Computed values

La2NiAl7 (space group I41md) by GGA-PBE → unit cell volume (Z = 4) 810.4 Å³